Simulation summary

Task: estimate the r2SCAN+D3(BJ) result for ordered Ge₀.₅Si₀.₅C (P6̄m2, No. 187) (-0.5% uniaxial strain parallel to [112̄0]).
Answer: lowest ω_opt(Γ) (< 0 if imaginary) 31.82 cm⁻¹

Q: What does PET-OMat-S (machine-learned potential) give for chalcopyrite CuInSe2 (I-42d)?
A: The lowest ω_opt(Γ) (< 0 if imaginary) is 53.91 cm⁻¹.

Q: What does MACE-MPA-0 (machine-learned potential) give for intermetallic BaPdGa (P4/nmm, No. 129)?
A: The lowest ω_opt(Γ) (< 0 if imaginary) is 40.54 cm⁻¹.

Q: What does r2SCAN give for ScRh₂NiB (scandium rhodium nickel boride) (P4/mmm, No. 123) (-3% (110) biaxial strain)?
A: The lowest ω_opt(Γ) (< 0 if imaginary) is -28.50 cm⁻¹.

Q: What does EAM (force field) give for intermetallic WPt₂ (Immm, No. 71) (-2.25% uniaxial strain parallel to [100])?
A: The lowest ω_opt(Γ) (< 0 if imaginary) is 63.14 cm⁻¹.

Q: What does r2SCAN give for LaLu₃Se₄F₄ (Imm2, No. 44)?
A: The lowest ω_opt(Γ) (< 0 if imaginary) is 59.25 cm⁻¹, the average ε∞ is 6.021 and the directionally averaged long-wavelength refractive index is 2.454.

Task: estimate the LDA+U result for intermetallic ScCu₂In (Fm3̄m, No. 225) (in the GdCu₂In lattice).
Answer: lowest ω_opt(Γ) (< 0 if imaginary) 83.06 cm⁻¹

Q: What does PBEsol give for BaPbSe2 (P4/mmm)?
A: The lowest ω_opt(Γ) (< 0 if imaginary) is -54.59 cm⁻¹.

Task: estimate the r2SCAN result for LiS (P-1).
Answer: lowest ω_opt(Γ) (< 0 if imaginary) 155.5 cm⁻¹, average ε∞ 4.637 and directionally averaged long-wavelength refractive index 2.153

Task: estimate the PET-OMAD-S (machine-learned potential) result for ZnIn₄N₄S (R3m, No. 160) (-1% (0001) biaxial strain).
Answer: lowest ω_opt(Γ) (< 0 if imaginary) 21.69 cm⁻¹

Task: estimate the r2SCAN result for Sb4AlNAs4 (I-4).
Answer: lowest ω_opt(Γ) (< 0 if imaginary) 58.80 cm⁻¹

Task: estimate the PBEsol result for PbSi₄C (Imm2, No. 44).
Answer: lowest ω_opt(Γ) (< 0 if imaginary) 63.75 cm⁻¹

Task: estimate the LDA result for LiNbRuSi (lithium niobium ruthenium silicide) (F4̄3m, No. 216).
Answer: lowest ω_opt(Γ) (< 0 if imaginary) 238.8 cm⁻¹

Q: What does PBEsol+D3 give for chalcopyrite-type ZnSnSb₂ (+1.5% (110) biaxial strain)?
A: The lowest ω_opt(Γ) (< 0 if imaginary) is 40.99 cm⁻¹.

Q: What does PBEsol give for intermetallic Pd₄NiAu (P4/mmm, No. 123)?
A: The lowest ω_opt(Γ) (< 0 if imaginary) is 67.17 cm⁻¹.

Q: What does PBEsol give for GaAlBP3 (Imm2)?
A: The lowest ω_opt(Γ) (< 0 if imaginary) is 106.5 cm⁻¹.